DFT results

Ca$_{6}$Au (P2$_{1}$/m) by r²SCAN, with independent particles → film's extinction coefficient k at 248 nm 0.89, film's refractive index n at 248 nm 1.51
Tl$_{2}$SnTe$_{5}$ (I4/mcm) by r²SCAN+rVV10, with independent particles → film's extinction coefficient k at 248 nm 2.66, film's refractive index n at 248 nm 1.54